Calculated properties

- Sc2SiO5 (scandium oxyorthosilicate) (I41/amd, no. 141), n-type conduction: HSE06 + SOC peak thermoelectric power factor per relaxation time at room temperature 3.6 ×10¹⁰ W/(m K² s), peak thermoelectric power factor per relaxation time at 600 K 9.8 ×10¹⁰ W/(m K² s), peak thermoelectric power factor per relaxation time at 900 K 17 ×10¹⁰ W/(m K² s)